Computed values

DFT (r2SCAN) gives Sr2CrPt3As4 (strontium chromium platinum arsenide) (space group P-4m2, no. 115) a unit cell volume (10 atoms) of 200.4 Å³.